According to SevenNet-l3i5 (machine-learned potential), the strontium silver oxide SrAg2O2 (I41/amd) has a conventional cell volume of 352.2 Å³ and a number of atoms in the cell of 20.